Calculated properties

r²SCAN run on rhombohedral SrPd4O8 (R-3m, No. 166) finished: bulk modulus = 84 GPa
r²SCAN with HSE06 band edges run on beta-germanium(IV) nitride, substitutional Si on the N site, 6h site at (0.33, 0.3, 0.25) finished: transition level above valence band (+2/+1) = 1.26 eV, transition level below conduction band (+2/+1) = 2.44 eV, transition level above valence band (+1/0) = 2.89 eV, transition level below conduction band (+1/0) = 0.81 eV, transition level above valence band (0/-1) = 3.23 eV, transition level below conduction band (0/-1) = 0.47 eV
GGA-PBEsol run on In3Ga3N3PAs2 (P1), at 3 GPa finished: volume = 17.8 Å³ per atom
MS2 run on trigonal CaMg2Bi2 (P-3m1, No. 164) finished: energy of formation = -0.55 eV per atom
GGA-PBEsol run on rhombohedral gallium antimonide (R-3m, No. 166), under uniaxial strain of -1% in the [0001] direction finished: energy relative to the unstrained cell = 0.776 meV/atom, uniaxial stress, positive in tension = -0.897 GPa
HSE run on LiFe(SeO4)Cl (P21/m) finished: sizes of the largest moments within atomic spheres (Fe) = 3.40 μB
r²SCAN run on rhombohedral Ag6HgF8 (R-3, No. 148) finished: energy above hull = 52 meV/atom, cohesive energy = 2.85 eV/atom, density = 7.54 g/cm³, formation energy with spin-orbit coupling = -1.190 eV/atom
r²SCAN run on Pd8Ga (I4/mmm) finished: unscreened plasma energy of free electrons = 5.79 eV, least unscreened plasma energy over polarisations = 5.57 eV, plasmonic quality −ε1/ε2 at 633 nm = 0.79, sunlight absorbed by an opaque piece = 28 %, daylight through a 10 nm film = 26 %, width of hyperbolic range = 0.00 eV
r²SCAN run on tetragonal Zr4Fe3Al16 (P4/mmm, No. 123) finished: states at the Fermi level = 0.36 per eV per atom
r²SCAN run on tetragonal CaGe2P2 (P42mc, No. 105) finished: distance to the next valence band = 1.03 eV
HSE run on PbCrVO5 (C2/c) finished: calculated band gap = 2.61 eV
r²SCAN run on tetragonal Sc8GaC4 (I4/m, No. 87) finished: plasma frequency = 2.01 eV, rms Fermi velocity = 2.15 ×10⁵ m/s, resistivity times mean free path = 30.8 ×10⁻¹⁶ Ω m², lowest plasma frequency = 1.27 eV, highest plasma frequency = 2.99 eV, resistivity times mean free path along best axis = 16.3 ×10⁻¹⁶ Ω m²
r²SCAN+rVV10 with HSE06 band edges run on P63/mmc Cr2AlC(10-10) on F-43m GaN(110) (remark: this method failed a lab check: a barrier's change between two metals on one substrate) finished: electron barrier = 0.69 eV, hole barrier = 2.32 eV
r²SCAN run on orthorhombic Y2FeCo2 (Immm, No. 71) finished: plasma frequency = 2.69 eV, rms Fermi velocity = 2.83 ×10⁵ m/s, resistivity times mean free path = 20.1 ×10⁻¹⁶ Ω m², lowest plasma frequency = 2.34 eV, highest plasma frequency = 3.07 eV, resistivity times mean free path along best axis = 15.5 ×10⁻¹⁶ Ω m²
r²SCAN+rVV10 run on rhombohedral ordered Hf0.25Zr0.75S2 (R-3m, No. 166) finished: bulk modulus = 36 GPa
r²SCAN with HSE06 band edges run on CrP2 in contact with Ge(100) (remark: this method failed its lab check) finished: electron barrier = 0.48 eV, hole barrier = 0.17 eV
r²SCAN with HSE06 band edges run on skutterudite IrP3 (Im-3), N on P's site finished: unpaired electrons (charge 0) = 0.00, unpaired electrons (charge -1) = 1, unpaired electrons (charge -2) = 0.00
r²SCAN run on Sc2ZrRu3 (P4/mmm) finished: absorption of a small sphere in water (400 to 700 nm) = 12 μm²/μm³, absorption of a small sphere in water (700 to 1350 nm) = 8.6 μm²/μm³
r²SCAN+U+rVV10 run on tetragonal Cs3MnCl6 (I4/mmm, No. 139) finished: electron mass (in the ab plane) = 1.5 m_e, electron mass (along c) = 47 m_e
r²SCAN + spin-orbit coupling run on tetragonal SrY2F8 (P4/mmm, No. 123) finished: valence spin splitting = 0.00 meV, valence spin splitting coefficient α = 0.00 eV Å, conduction spin splitting = 0.00 meV, conduction spin splitting coefficient α = 0.00 eV Å
r²SCAN+rVV10 run on monoclinic Sr3Y4Te8 (C2/m, No. 12) finished: mean Bader basin volume (Sr) = 19.1 Å³, mean Bader basin volume (Y) = 17.7 Å³, mean Bader basin volume (Te) = 47.4 Å³
r²SCAN run on YAgCr2O8 (I-4m2) finished: electrons per atom (filled shells, O 2p) = 4.7, band centre from the valence band top (filled shells, O 2p) = -3.44 eV
r²SCAN + spin-orbit coupling run on hexagonal DyRh3Si2 (P6/mmm, No. 191) (remark: The undoped crystal's own electrons and holes change the coefficient by 10 μV/K or more up to 10²¹ per cm³ at 300 K, up to 10²¹ at 600 K and up to 10²¹ at 900 K, and the second set's often at heavier doping and lower temperature too. Those values, of which some even have their sign reversed, hang on the overlap, and on giving electrons and holes the same relaxation time) finished: undoped Seebeck coefficient with scattering by density of states (300 K) = -2 μV/K, undoped Seebeck coefficient with scattering by density of states (600 K) = -4 μV/K, undoped Seebeck coefficient with scattering by density of states (900 K) = -8 μV/K
r²SCAN run on tetragonal Ti2CoCu (P4/mmm, No. 123) finished: site moments (Ti) = 0.52 μB, site moments (Co) = -1.56 μB, site moments (Cu) = 0.10 μB
HSE run on Mg3HgS4 (Cmmm), +3.6% shear strain between [100] and [010] finished: lowest optical phonon at the zone centre (negative if imaginary) = 61.75 cm⁻¹
r²SCAN+rVV10 run on rhombohedral Pu2SeCl2 (R-3m, No. 166) finished: layer strain when freed = -0.3 %, layer spacing in the crystal = 9.71 Å, shortest contact between layers = 3.62 Å
r²SCAN run on monoclinic Sr2Al2Ge3 (C2/m, No. 12) finished: mean interband ε2 from 800 to 2500 nm = 7.6
r²SCAN run on monoclinic Mg4Ga5Al2 (P2/m, No. 10) finished: permittivity at 633 nm (ε1) = -36, permittivity at 633 nm (ε2) = 19
DFT-LDA run on rhombohedral Sc2GeTe (R-3m, No. 166), neutral O interstitial, relative to the pure elements, supercell of 28 atoms (remark: doubtful: it includes the strain energy of another functional's geometry) finished: defect formation energy = -3.54 eV
r²SCAN+rVV10 run on amorphous silicon aluminum oxynitride (Al/(Si+Al) = 0.36, N/(N+O) = 0.52) (remark: a learned potential made the glass) finished: Cahill-Pohl minimum thermal conductivity at 300 K = 1.4 W/(m K), Cahill-Pohl minimum thermal conductivity at high temperature = 2.0 W/(m K), longitudinal speed of sound = 8.54 km/s, transverse speed of sound = 4.82 km/s
r²SCAN shifted to the HSE06 gap + spin-orbit coupling run on RaSrBiAt (R3m) finished: refractive index at 589 nm (across c) = 2.77, refractive index at 589 nm (along c) = 3.19
r²SCAN and r²SCAN+rVV10 run on monoclinic AgCdAlTe3 (Cm, No. 8) (remark: signs depend on the cell's orientation) finished: ions' part of the Pockels coefficient (r11) = -0.54 pm/V, ions' part of the Pockels coefficient (r33) = 0.55 pm/V, ions' part of the Pockels coefficient (r31) = 0.77 pm/V, ions' part of the Pockels coefficient (r53) = 0.60 pm/V, ions' part of the Pockels coefficient (r21) = 0.35 pm/V, ions' part of the Pockels coefficient (r62) = 0.11 pm/V